* beta-Cu₇PSe₆: HSE06 theoretical smallest direct band-gap energy E_g,dir 0.94 eV, theoretical electronic band gap E_g with SOC included 0.91 eV
* Ti₃CrMg₂S₈ (R-3m, #166): HSE06 theoretical smallest direct band-gap energy E_g,dir 1.56 eV
* SmBaCl₅ (C2/c, #15): r²SCAN+rVV10 (remark: 4f levels left out) theoretical smallest direct band-gap energy E_g,dir 4.47 eV
* KCuS (Pnma): HSE06 theoretical smallest direct band-gap energy E_g,dir 2.98 eV, theoretical electronic band gap E_g with SOC included 2.93 eV
* K₂RbCs₃H₆ (C2/m, #12): HSE06 theoretical smallest direct band-gap energy E_g,dir 3.51 eV, theoretical electronic band gap E_g with SOC included 3.45 eV
* C₈H₆O₂N₂S₄ (P-1, #2): HSE06 theoretical smallest direct band-gap energy E_g,dir 1.86 eV, theoretical electronic band gap E_g with SOC included 1.80 eV
* CTA (CsTiO₅As): HSE06 theoretical smallest direct band-gap energy E_g,dir 4.96 eV, mass density 4.48 g/cc, energy relative to competing phases -32 meV atom⁻¹; vs observed: density = 4.511 g/cm³ (single crystal)
* MnPbCs₂Cl₆ (Fm-3m, #225): HSE06 theoretical smallest direct band-gap energy E_g,dir 4.10 eV, theoretical electronic band gap E_g with SOC included 3.55 eV